{"formula": "NiPt", "sg": "No. 10", "measured": "NiPt (disordered, Fm-3m): saturation moment per atom = 0.25 μB (disordered, vibrating sample magnetometer)", "xc": "GGA-PBEsol", "magnetization M [μB/atom]": 0.49}
{"formula": "TiV3Al2", "sg": "P4/nmm", "xc": "r²SCAN", "magnetization M [μB/atom]": 0.00}
{"formula": "VMn2GaO6", "sg": "No. 146", "case": "under biaxial strain of +1.6% in the (0001) plane", "xc": "OFR2", "magnetization M [μB/atom]": 1.00}
{"formula": "LaCoPdGe2", "sg": "No. 119", "xc": "r²SCAN", "magnetization M [μB/atom]": 0.00}
{"formula": "Ti4SiC2", "sg": "No. 63", "xc": "r²SCAN", "magnetization M [μB/atom]": 0.00}
{"formula": "B2 MnZn", "xc": "r²SCAN", "magnetization M [μB/atom]": 0.00}
{"formula": "In3CrNi2O6", "sg": "No. 12", "xc": "r²SCAN", "magnetization M [μB/atom]": 0.42}
{"formula": "RbAu4Sb12", "sg": "No. 204", "xc": "r2SCAN+rVV10", "magnetization M [μB/atom]": 0.00}
{"formula": "scheelite-type EuMoO4", "xc": "r2SCAN+U+rVV10", "magnetization M [μB/atom]": 1.17}
{"formula": "chalcopyrite ZnGeN2", "xc": "HSE", "magnetization M [μB/atom]": 0.00}
{"formula": "CaFeP", "sg": "No. 129", "xc": "r2SCAN+rVV10", "magnetization M [μB/atom]": 0.99}
{"formula": "KMn2H7", "sg": "No. 65", "xc": "HSE", "magnetization M [μB/atom]": 0.80}
{"formula": "BaLa8Co4", "sg": "No. 87", "xc": "r²SCAN", "magnetization M [μB/atom]": 0.00}
{"formula": "GeSi2Se6", "sg": "No. 15", "xc": "r2SCAN+rVV10", "magnetization M [μB/atom]": 0.00}
{"formula": "Bi24V2O41", "sg": "C2", "xc": "r²SCAN", "magnetization M [μB/atom]": 0.00}
{"formula": "SrIrRhO6", "sg": "P312", "xc": "TPSS", "magnetization M [μB/atom]": 0.22}
{"formula": "SrScRuO6", "sg": "No. 149", "xc": "r²SCAN", "magnetization M [μB/atom]": 0.11}
{"formula": "Er5Ge3N", "sg": "No. 193", "xc": "r²SCAN", "remark": "4f moments left out", "magnetization M [μB/atom]": 0.00}
{"formula": "NaScPuBr6", "sg": "P-31c", "xc": "r2SCAN+rVV10", "magnetization M [μB/atom]": 0.67}
{"formula": "BaCdPF", "sg": "P4/nmm", "xc": "r2SCAN+rVV10", "magnetization M [μB/atom]": 0.00}
{"formula": "RhBO3", "sg": "No. 167", "xc": "r²SCAN", "magnetization M [μB/atom]": 0.00}
{"formula": "Fe2P3O10Cl", "sg": "Pc", "xc": "r²SCAN", "magnetization M [μB/atom]": 0.00}
{"formula": "TmTlTe2", "sg": "No. 166", "xc": "HSE", "remark": "not the ground state", "magnetization M [μB/atom]": 0.50}
{"formula": "Mn2ReAl5", "sg": "No. 38", "xc": "r²SCAN", "magnetization M [μB/atom]": 0.72}
{"formula": "Na2CdUCl8", "sg": "No. 10", "xc": "r2SCAN+U", "magnetization M [μB/atom]": 0.17}
{"formula": "NaCu2UI8", "sg": "P-1", "xc": "r2SCAN+U", "magnetization M [μB/atom]": 0.00}
{"formula": "RuVO5", "sg": "No. 2", "xc": "r2SCAN+rVV10", "magnetization M [μB/atom]": 0.00}
{"formula": "NaMn2H2Si3BO11", "sg": "No. 2", "xc": "r2SCAN+U", "magnetization M [μB/atom]": 0.50}
{"formula": "Rb3BiU3Se8", "sg": "No. 166", "xc": "r2SCAN+rVV10", "magnetization M [μB/atom]": 0.53}
{"formula": "Na4CrO5", "sg": "I4", "xc": "r2SCAN+U", "magnetization M [μB/atom]": 0.00}
{"formula": "YCoZnGe2", "sg": "No. 51", "xc": "r²SCAN", "magnetization M [μB/atom]": 0.00}
{"formula": "Ti4VFe", "sg": "No. 12", "xc": "r²SCAN", "magnetization M [μB/atom]": 0.00}